Compound, Space group, Case, Method, Remark, Result
Zn2SeS, P-4m2, -, DFT (r2SCAN), -, one-dimensional √⟨u²⟩ for S at 0 K 4.9 pm; one-dimensional √⟨u²⟩ for S at room temperature 9.0 pm; one-dimensional √⟨u²⟩ for Zn at 0 K 4.7 pm; one-dimensional √⟨u²⟩ for Zn at room temperature 10.5 pm; one-dimensional √⟨u²⟩ for Se at 0 K 4.1 pm; one-dimensional √⟨u²⟩ for Se at room temperature 9.0 pm
La₈Mg₂Zn, C2/m, -, DFT (r2SCAN), -, interband ε2 at 3 eV 8.2; interband ε2 at 5 eV 3.5
normal spinel Mg₂SnO₄, Fd-3m, -, hybrid DFT (HSE06), -, magnetization M 0.00 μB/atom
Ag₂InAlTe₄, I-4, -, strained cells' stresses (r²SCAN+rVV10), -, longitudinal (P-wave) modulus fed into AMSET 67 GPa
Na₂SnTeO₆, R3, +2% uniaxial deformation along [0001], HSE06+BSE, -, binding energy of the first direct exciton 0.880 eV; refractive index at 589 nm including excitonic effects 1.901
Cs₃Sn₂Br₄Cl₃, Immm, -, r²SCAN + SOC, -, hole-band spin splitting 0.00 meV; spin-splitting parameter α of the valence band 0.00 eV Å; magnitude of the conduction-band spin splitting 0.00 meV; conduction-band spin-splitting constant α 0.00 eV Å
ZrMnZn3Hg, R3m, "+2.4% uniaxial strain along [0001], other dimensions held", hybrid DFT (HSE06), -, calculated VBM–CBM gap 0.00 eV
BaSn₂, P6₃/mmc, -, DFT (r2SCAN), -, interband ε2 at 0.5 eV 16; interband ε2 at 0.75 eV 13; interband ε2 at 1 eV 13; interband ε2 at 1.25 eV 13; interband ε2 at 1.5 eV 16; interband ε2 at 2 eV 19
La₁₂OCl₃₄, P-1, -, "r²SCAN+U, at the ground state's structure", -, estimated depth of the Ce³⁺ 5d level below the conduction band edge 0.44 eV
Sc₂Hf₂N₃ (1 1 0) surface, C2/m, 9.1-Å-thick slab, HISS, doubtful: it includes the strain energy of another functional's geometry, γ_surf 2.54 J/m^2
LiZn₃GaO₅, Pna2₁, -, hybrid DFT (HSE06), -, calculated VBM–CBM gap 3.25 eV
Sc₅RuPt₄, P4/mmm, -, DFT (r2SCAN), -, Sc 3d orbital occupancy per atom 1.8; normalized first moment of the occupied Sc 3d projected density of states about EF -2.85 eV; Ru 4d orbital occupancy per atom 7.5; normalized first moment of the occupied Ru 4d projected density of states about EF -2.07 eV; Pt 5d orbital occupancy per atom 9.0; normalized first moment of the occupied Pt 5d projected density of states about EF -3.81 eV
SrAl₂Si₂O₈, C2/c, -, DFT (r2SCAN), -, square root of the a-axis mean-square displacement of Si at 298 K 0.077 Å; rms displacement of Si along the b axis at 298 K 0.083 Å; root-mean-square displacement of silicon along the c axis at 298 K 0.077 Å; square root of the a-axis mean-square displacement of O at 298 K 0.107 Å; rms displacement of O along the b axis at 298 K 0.110 Å; root-mean-square displacement of oxygen along the c axis at 298 K 0.103 Å
LiScSn, P4/nmm, -, DFT (r2SCAN), -, magnetization M 0.00 μB/atom
NbS₂, -, "arsenic on the sulfur site in a sheet, 1 out of 24", MACE-MPA-0 (machine-learned potential), "doubtful: the cells may differ in a second way, such as a distortion that only some of them made, so their differences needn't come from the stated change", energy of substitution 1.50 eV
ScZr₂Ni₃Al₃, Amm2, -, DFT (r2SCAN), -, "CIELAB lightness L* 81; CIE 1976 a* coordinate -1; CIELAB yellow-blue coordinate b* 3; CIE 1976 a,b chroma 4"